Q: What does DFT-r2SCAN give for Bi2RuZr6 (P-62m)?
A: The unscreened intraband plasma energy is 2.98 eV, the smallest principal Drude plasma energy ħω_p is 1.88 eV, the first (lowest) plasmon energy is 16.73 eV, the solar absorptance αs (opaque) is 45 %, the T_vis of a 10 nm film is 24 % and the width of the photon-energy range with hyperbolic dispersion is 0.00 eV.